Formula  Space group  System  Method  Remark  Result
Ca2Ti2As2OCl2  I4/mmm  +1.5% biaxial strain in the (001) plane  PBEsol+DMFT  -  electronic heat capacity coefficient γ 18.045 mJ/(mol K²)
LaPd4CuZn2  R-3m  -  r²SCAN  -  energy above hull 85 meV/atom; cohesive energy 3.95 eV/atom; states at Fermi level 0.43 per eV per atom; unenhanced Sommerfeld coefficient 8.08 mJ/(mol K²); density 9.30 g/cm³
Ca2Au3In4  Pnma  -  r²SCAN  -  energy above hull 0.0 meV/atom; cohesive energy 3.30 eV/atom; states at Fermi level 0.40 per eV per atom; unenhanced Sommerfeld coefficient 8.55 mJ/(mol K²); density 8.90 g/cm³; formation energy with spin-orbit coupling -0.642 eV/atom
Cs2Zn3AcF12  R-3m, no. 166  -  r²SCAN  -  energy above hull 41 meV/atom; cohesive energy 4.10 eV/atom; states at Fermi level 0.41 per eV per atom; unenhanced Sommerfeld coefficient 17.3 mJ/(mol K²); density 5.21 g/cm³; formation energy with spin-orbit coupling -2.993 eV/atom
LiNpAsO  P4/nmm, no. 129  -  r²SCAN  -  energy above hull 0.0 meV/atom; cohesive energy 4.96 eV/atom; states at Fermi level 0.06 per eV per atom; unenhanced Sommerfeld coefficient 0.52 mJ/(mol K²); density 8.36 g/cm³; formation energy with spin-orbit coupling -2.037 eV/atom
CuGa2 with 1 of 7 Cu atoms replaced by Ag and 3 of 14 Ga atoms by Sn  -  -  r²SCAN  it fails the test of stability  volume change on forming from the elements -5.82 %; heat of formation -0.00917 eV/atom; energy above competing phases 0.057 eV/atom
Sc3HfPt2  Pmc21, no. 26  -  r²SCAN  -  energy above hull 36 meV/atom; cohesive energy 5.96 eV/atom; states at Fermi level 0.84 per eV per atom; unenhanced Sommerfeld coefficient 11.88 mJ/(mol K²); density 9.65 g/cm³; formation energy with spin-orbit coupling -0.990 eV/atom
amorphous N47Mo36Si17  -  -  r²SCAN  a learned potential made the glass  states at Fermi level 0.29 per eV per atom; bare Sommerfeld coefficient 0.83 ×10⁻⁴ k_B/K per atom
Ni3Au3Pd2  C222, no. 21  -  PBEsol+DMFT  -  electronic heat capacity coefficient γ 117.60 mJ/(mol K²)
Cu2AuSn  Ama2, no. 40  -  r²SCAN  -  energy above hull 100 meV/atom; cohesive energy 3.58 eV/atom; states at Fermi level 0.26 per eV per atom; unenhanced Sommerfeld coefficient 2.44 mJ/(mol K²); density 11.48 g/cm³; formation energy with spin-orbit coupling 0.031 eV/atom
Li3Mn3O8  R-3m  -  r²SCAN, harmonic  -  ratio of the lowest phonon gap's upper edge to its lower (1 if there is no gap) by r2SCAN 1; zero-point energy by r2SCAN 75.7 meV per atom; vibrational entropy at 298 K by r2SCAN 202 J/(mol K)
RbCuPaTe4  P21/m, no. 11  -  r²SCAN+rVV10  -  energy above hull 9 meV/atom; cohesive energy 3.97 eV/atom; states at Fermi level 0.16 per eV per atom; unenhanced Sommerfeld coefficient 2.73 mJ/(mol K²); density 6.70 g/cm³; formation energy with spin-orbit coupling -0.857 eV/atom
ZrCoBC  -  (100) thin film, about 10 Å thick (on the ordered crystal's own axes)  PBEsol+DMFT  -  electronic heat capacity coefficient γ 6.892 mJ/(mol K²)
LaPd2Zn4  P42/mnm  -  r²SCAN  -  energy above hull 0.0 meV/atom; cohesive energy 3.16 eV/atom; states at Fermi level 0.36 per eV per atom; unenhanced Sommerfeld coefficient 5.95 mJ/(mol K²); density 8.34 g/cm³
Co3Ag2Al(100) surface  C2/m, no. 12  8.1 Å film  PBEsol+DMFT  -  electronic heat capacity coefficient γ 142.68 mJ/(mol K²)
Cu3Ag17  P1, no. 1  -  r²SCAN  -  energy above hull 54 meV/atom; cohesive energy 2.97 eV/atom; states at Fermi level 0.25 per eV per atom; unenhanced Sommerfeld coefficient 11.8 mJ/(mol K²); density 10.2 g/cm³